{"compound": "CuAlGeSe₄", "space_group": "I4̄", "method": "HSE06", "unit cell volume [Å³]": 330.5, "number of formula units Z": 2}
{"compound": "W₃MoGeSi₇", "space_group": "Amm2", "method": "PBE", "unit cell volume [Å³]": 333.0, "number of formula units Z": 2}
{"compound": "IrGe", "space_group": "Pnma", "method": "PET-OMat-S (machine-learned potential)", "unit cell volume (8 atoms) [Å³]": 128.1}
{"compound": "Sn₃Mg₂SeTe₄", "space_group": "R3m", "method": "PET-MAD-S 1.6 (machine-learned potential)", "unit cell volume (hexagonal axes) [Å³]": 871.0, "number of formula units Z": 3}
{"compound": "Cd₂Sn₂SSe₂Te", "space_group": "Pmm2", "method": "r2SCAN", "unit cell volume (8 atoms) [Å³]": 206.1, "volume per atom [Å³]": 25.77}
{"compound": "W₄Ru₅Ag", "space_group": "C2/m", "method": "PET-MAD-S 1.6 (machine-learned potential)", "unit cell volume [Å³]": 294.2, "number of atoms in the cell": 20}
{"compound": "SnZn₄Se₅", "space_group": "I4̄", "method": "HSE06", "unit cell volume [Å³]": 513.0, "number of formula units Z": 2, "volume per atom [Å³]": 25.65}
{"compound": "Tl₂ZnSnBr₆", "space_group": "R3̄", "method": "r²SCAN+rVV10", "unit cell volume (hexagonal axes) [Å³]": 939.6, "number of formula units Z": 3, "volume per atom [Å³]": 31.32}